Q: What does r²SCAN give for rhombohedral Bi (space group R-3m)?
A: The cell volume V (hexagonal axes, 6 atoms) is 220.2 Å³ and the volume per atom is 36.69 Å³.

Q: What does r²SCAN+rVV10 give for Ag₂BiGeO₅ (space group P4/nmm)?
A: The unit-cell volume (18 atoms) is 261.9 Å³.

Q: What does SevenNet-0 (machine-learned potential) give for Fe₅Pt₂Pd₂Ni (space group P4mm)?
A: The unit-cell volume (Z = 1) is 133.6 Å³.

Q: What does r²SCAN give for SrPdAuAg (space group I4̄m2)?
A: The unit cell volume (Z = 2) is 165.2 Å³.

Q: What does r²SCAN+rVV10 give for NiCr2Te2 (space group Ibam)?
A: The cell volume V (20 atoms) is 410.6 Å³.

Q: What does PBE+D3(BJ) give for SiS2-type beryllium iodide?
A: The volume of the unit cell (12 atoms) is 398.7 Å³.

Task: estimate the MEAM (force field) result for cobalt (space group P6/mmm).
Answer: volume of the unit cell 33.50 Å³ and number of atoms in the cell 3

Task: estimate the SevenNet-l3i5 (machine-learned potential) result for MgCdZnO₃ (space group P3̄m1).
Answer: unit cell volume 133.1 Å³ and number of atoms in the cell 12

Q: What does r²SCAN give for scandium monotelluride (space group P4/nmm)?
A: The cell volume V (4 atoms) is 102.2 Å³.

Task: estimate the r²SCANh result for Rb2BaHf4Ge3O16 (space group Cm).
Answer: unit cell volume (52 atoms) 1071 Å³ and volume per atom 20.59 Å³

Q: What does r²SCAN give for Er2Ni21B6 (space group Fm-3m)?
A: The cell volume V is 1174 Å³ and the number of formula units Z is 4.

Q: What does PBE+U give for MgNi₆O₈ (space group P1̄)?
A: The conventional cell volume is 195.2 Å³ and the number of atoms in the cell is 15.

Q: What does BEEF-vdW give for CsYTe₃O₈ (space group R3̄)?
A: The unit cell volume (hexagonal axes) is 1441 Å³ and the number of formula units Z is 6.

Q: What does r²SCAN give for Ca3As4 (space group Ibam)?
A: The conventional cell volume is 691.0 Å³, the number of atoms in the cell is 28 and the volume per atom is 24.68 Å³.

Task: estimate the GGA-PBE result for Sr₂NbTiO₆ (space group P4/mmm).
Answer: volume of the conventional unit cell (10 atoms) 128.6 Å³ and volume per atom 12.86 Å³

Task: estimate the PET-OMat-S+D3(BJ) (machine-learned potential) result for HfSi₅N₈ (space group I4̄).
Answer: cell volume V (28 atoms) 293.5 Å³

Task: estimate the SevenNet-l3i5 (machine-learned potential) result for InAl3P4 (space group Cm).
Answer: conventional cell volume 355.0 Å³ and number of atoms in the cell 16

Task: estimate the GGA-PBEsol result for Sc6Ge2N (space group Fm-3m).
Answer: volume of the unit cell 643.9 Å³, number of formula units Z 4 and volume per atom 17.89 Å³

Task: estimate the r²SCAN result for Au2SnBi (space group Cm).
Answer: cell volume V (32 atoms) 781.6 Å³

Q: What does EAM (force field) give for Ta₃WMo₂ (space group Amm2)?
A: The unit cell volume (12 atoms) is 200.7 Å³.

Q: What does r²SCAN+rVV10 give for Li2BaCl4 (space group I-42m)?
A: The unit cell volume is 340.9 Å³, the number of atoms in the cell is 14 and the volume per atom is 24.35 Å³.

Q: What does PBE+D3(BJ) give for lanthanum oxyiodide (space group P4/nmm)?
A: The volume of the conventional unit cell is 154.4 Å³ and the number of formula units Z is 2.

Q: What does r²SCAN give for YbPdIr (space group Imma) (remark: doubtful: two programs disagree under PBEsol)?
A: The unit cell volume is 211.8 Å³, the number of atoms in the cell is 12 and the volume per atom is 17.65 Å³.

Task: estimate the RPBE result for RuCo₃ (space group Cmmm).
Answer: volume of the unit cell (8 atoms) 96.93 Å³